Crystal & Symmetry & Method & Result \\
\hline
HfNiRhZn & I-4m2 & DFT (r2SCAN) & G 67.5 GPa; modulus of elasticity 180 GPa; Poisson coefficient 0.34; crystal density 11.7 g cm⁻³; bulk modulus B 183 GPa; universal elastic anisotropy index 1.2 \\
Li3BN2 & P42/mnm & DFT (r2SCAN) & G 52 GPa; modulus of elasticity 126 GPa \\
MgRh2Zn2 & P4/mbm & DFT (r2SCAN) & G 57.0 GPa; modulus of elasticity 151 GPa; Poisson coefficient 0.33; crystal density 8.25 g cm⁻³; bulk modulus B 145 GPa; universal elastic anisotropy index 0.52 \\
YWC$_{2}$ (yttrium tungsten carbide) & Pnma, #62 & DFT-PBEsol & G 126 GPa; modulus of elasticity 317 GPa \\
Cr$_{2}$Ta$_{2}$O$_{11}$ (chromium tantalum oxide) & R$\bar{3}$m, #166 & r²SCAN+U+rVV10 & G 39 GPa; modulus of elasticity 92 GPa \\
LiTiO$_{2}$F & C2/m, #12 & r²SCAN+rVV10 & G 36 GPa; modulus of elasticity 96 GPa \\
In3BiSe & P21/m & r²SCAN+rVV10 & G 15.6 GPa; modulus of elasticity 39.5 GPa; Poisson coefficient 0.27; crystal density 7.01 g cm⁻³; bulk modulus B 27.5 GPa; universal elastic anisotropy index 0.62 \\
ScNi$_{2}$In$_{2}$ intermetallic & P$\bar{3}$m1, #164 & DFT (r2SCAN) & G 54.5 GPa; modulus of elasticity 140 GPa; Poisson coefficient 0.28; crystal density 7.42 g cm⁻³; bulk modulus B 107 GPa; universal elastic anisotropy index 0.30 \\
Sr$_{2}$MgGa intermetallic & P4/mmm, #123 & DFT (r2SCAN) & G 17.2 GPa; modulus of elasticity 42.2 GPa; Poisson coefficient 0.23; crystal density 3.42 g cm⁻³; bulk modulus B 25.9 GPa; universal elastic anisotropy index 1.3 \\
SrCuN (strontium copper nitride) & Pnma, #62 & DFT (r2SCAN) & G 36.8 GPa; modulus of elasticity 94.6 GPa; Poisson coefficient 0.29; crystal density 5.15 g cm⁻³; bulk modulus B 73.9 GPa; universal elastic anisotropy index 0.20 \\
Ca$_{2}$Pt$_{4}$GaSi$_{3}$ (calcium platinum gallium silicide) & P$\bar{4}$m2, #115 & DFT (r2SCAN) & G 20.9 GPa; modulus of elasticity 59.6 GPa; Poisson coefficient 0.43; crystal density 9.53 g cm⁻³; bulk modulus B 132 GPa; universal elastic anisotropy index 31 \\
TaRu$_{2}$Pd intermetallic & P4/mmm, #123 & DFT (r2SCAN) & G 149 GPa; modulus of elasticity 380 GPa; Poisson coefficient 0.27; crystal density 13.9 g cm⁻³; bulk modulus B 279 GPa; universal elastic anisotropy index 0.66 \\
BaC$_{2}$O$_{4}$·H$_{2}$O & C2/m, #12 & r²SCAN+rVV10 & G 19 GPa; modulus of elasticity 50 GPa \\
PtSnSe (platinum tin selenide) & Pca2$_{1}$, #29 & DFT (r2SCAN) & G 61.8 GPa; modulus of elasticity 157 GPa; Poisson coefficient 0.27; crystal density 10.3 g cm⁻³; bulk modulus B 117 GPa; universal elastic anisotropy index 0.19 \\
Nb$_{2}$FeGa$_{3}$ intermetallic & P6$_{3}$/mmc, #194 & DFT (r2SCAN) & G 98.2 GPa; modulus of elasticity 246 GPa; Poisson coefficient 0.25; crystal density 8.43 g cm⁻³; bulk modulus B 167 GPa; universal elastic anisotropy index 0.02 \\
Ti$_{3}$Ru$_{2}$OsP$_{3}$ (titanium ruthenium osmium phosphide) & Cm, #8 & r²SCAN+rVV10 & G 111 GPa; modulus of elasticity 289 GPa \\